Calculated properties

Within r2SCAN+rVV10, AsTe2 (No. 4) is found to have a shortest As–Te bond length of 2.59 angstrom.